{"formula": "orthorhombic Sr2Au5Ga3", "sg": "Ibam", "xc": "r²SCAN", "unit cell volume (40 atoms) [Å³]": 866.4, "volume per atom [Å³]": 21.66}
{"formula": "orthorhombic La3Pd2Pt2Ga4", "sg": "Immm", "xc": "r²SCAN", "unit cell volume [Å³]": 471.4, "number of formula units Z": 2, "volume per atom [Å³]": 21.43}
{"formula": "monoclinic GaAl2BAs4", "sg": "Cm", "xc": "SevenNet-l3i5 (machine-learned potential)", "unit cell volume (Z = 2) [Å³]": 337.5}
{"formula": "trigonal Cd3SSeTe", "sg": "P3m1", "xc": "Stillinger-Weber (force field)", "unit cell volume (6 atoms) [Å³]": 171.8}
{"formula": "Sc2AlN3", "sg": "Immm", "xc": "CHGNet 0.3.0 (machine-learned potential)", "unit cell volume (Z = 2) [Å³]": 126.1}
{"formula": "Ba3In2O6", "sg": "I4/mmm", "xc": "GGA-PBEsol", "unit cell volume [Å³]": 375.8, "number of formula units Z": 2}
{"formula": "Hf2NiAs2", "sg": "P63/mmc", "xc": "r²SCAN", "unit cell volume [Å³]": 169.4, "number of formula units Z": 2}
{"formula": "rhombohedral SnGeSTe", "sg": "R3m", "xc": "GGA-PBEsol", "unit cell volume (hexagonal axes) [Å³]": 298.8, "number of formula units Z": 3}